Computed values

| Formula | Space group | Theory | Energy above the ground-state hull [meV atom⁻¹] | Cohesive energy [eV atom⁻¹] | Electronic DOS g(EF) [per eV per atom] | Bare linear specific-heat coefficient γb [mJ/(mol K²)] | Mass per unit volume [g/cm³] |
|---|---|---|---|---|---|---|---|
| Ti2ZnAl3 | Cmmm, #65 | r²SCAN | 0.0 | 4.04 | 0.46 | 6.54 | 4.33 |